We ran r2SCAN on NiPd6In5 (Immm) and found that its average QTAIM atomic volume of Ni is 12.9 Å³, its average QTAIM atomic volume of Pd is 18.0 Å³ and its average QTAIM atomic volume of In is 15.8 Å³.

When La5Ir2Cu (I4/mcm) is calculated with r2SCAN, the Cu 3d electron count per atom (filled states) is 9.7 and the band center ε_3d − EF of occupied Cu states is -2.74 eV.

When TiFe6Ga (P4/mmm) is calculated with r2SCAN, the Ga 4p electron count per atom (filled states) is 2.8 and the band center ε_4p − EF of occupied Ga states is -4.13 eV.

We ran optB86b-vdW on BaIrO3 (Pm-3m) and found that its formation energy is -1.70 eV atom⁻¹.